Sr2InSi (Amm2) was studied in revTPSS, where its volume of the conventional unit cell equals 253.2 Å³, its number of atoms in the cell equals 8 and its volume per atom equals 31.66 Å³. Within PET-OMAD-S (machine-learned potential), Au5Sc (P-62m, hexagonal) is found to have a cell volume (6 atoms) of 103.6 Å³. Within r2SCAN+rVV10, As2C5Hf6 (R-3m, rhombohedral) is found to have a volume of the conventional unit cell (hexagonal axes, 39 atoms) of 575.6 Å³. Bi2Ti3 (R-3m, rhombohedral) was studied in HSE06, where its cell volume (hexagonal axes, Z = 6) equals 628.5 Å³ and its volume per atom equals 20.95 Å³. Within PBEsol, Br4CsLi2Tl (I-42m, tetragonal) is found to have a conventional cell volume (16 atoms) of 519.5 Å³. Within revTPSS, CoNi2Sc4 (I4/mmm, tetragonal) is found to have a cell volume V (Z = 2) of 232.7 Å³. CoNiW2 (P4/mmm, tetragonal) was studied in rSCAN (remark: not the ground state; doubtful), where its cell volume V equals 53.25 Å³ and its number of atoms in the cell equals 4. Within HSE06, Y3In2Al (P4/mmm) is found to have a unit cell volume of 152.6 Å³ and a number of atoms in the cell of 6. Br3InMg (Pnma, orthorhombic) was studied in PBEsol, where its conventional cell volume (Z = 4) equals 555.6 Å³ and its volume per atom equals 27.78 Å³. Within r²SCAN, AlNi14Ta (P4/mmm, tetragonal) is found to have a unit-cell volume (Z = 1) of 176.5 Å³ and a volume per atom of 11.03 Å³. YHTeSe (Pm) was studied in vdW-DF2, where its unit cell volume (Z = 2) equals 238.1 Å³. LaAuO2 (P2/c) was studied in PBEsol, where its cell volume V (8 atoms) equals 142.0 Å³ and its volume per atom equals 17.76 Å³. Within r2SCAN+rVV10, HfNi2Si4Zr (P4mm, tetragonal) is found to have a cell volume V of 118.9 Å³ and a number of formula units Z of 1. Hg2Zn3O5 (R3m) was studied in PBE, where its conventional cell volume (hexagonal axes) equals 433.6 Å³ and its number of formula units Z equals 3. Within r2SCAN+rVV10, CuIn (P6/mmm, hexagonal) is found to have a conventional cell volume (6 atoms) of 108.5 Å³ and a volume per atom of 18.08 Å³. fluorite-type In2Pt was studied in LAK, where its unit-cell volume equals 277.4 Å³ and its number of atoms in the cell equals 12.